Calculations on W3Mo5 (Cmmm) with r²SCAN yield an E_hull of 2 meV per atom, a cohesive energy of 6.51 eV atom⁻¹, a DOS at EF of 0.46 per eV per atom, a bare linear specific-heat coefficient γb of 8.72 mJ/(mol K²), a density ρ of 13.6 g/cm^3 and a ΔEf with SOC of 0.002 eV atom⁻¹.
With PBEsol+DMFT, we obtain for the Ca-Rh-Pt compound Ca2RhPt3 (R-3m, no. 166) (+4.5% shear, axes [1-100] and [0001]) a coefficient of the T-linear term in the electronic heat capacity of 5.160 mJ/(mol K²).
Calculations on melt-quenched amorphous Si–C–N (22 at.% Si, 64 at.% C and 14 at.% N, ρ = 2.626 g/cm³) with r2SCAN+rVV10 (remark: a learned potential made the glass) yield a phonon entropy Sph (T = 300 K) of 0.971 k_B per atom and a zero-point energy (ZPE) of 135 meV per atom.
Calculations on the Pd-Au compound Pd5Au4 (C2/m, no. 12) with r²SCAN yield an E_hull of 6 meV per atom, a cohesive energy of 3.89 eV atom⁻¹, a DOS at EF of 0.85 per eV per atom, a bare linear specific-heat coefficient γb of 18.00 mJ/(mol K²), a density ρ of 15.18 g/cm^3 and a ΔEf with SOC of -0.104 eV atom⁻¹.